Computed values

Crystal  Symmetry  Theory  Result
Fe₁₃Si₃  Pm3̄m  DFT (PBEsol)  cell volume V (Z = 1) 170.4 Å³
ZnAgPtPd  I4/mmm  r2SCAN+SOC  cell volume 240.8 Å³; number of atoms in the cell 16